At the r2SCAN level, Ga2PSb (I-42d) shows a r2SCAN Boltzmann-transport lattice thermal conductivity κ_l along the best-conducting direction at 300 K of 28.51 W/(m K) and a r2SCAN isotope effect P = (κ_pure − κ_nat)/κ_nat on the lattice thermal conductivity at 300 K of 4.0 %.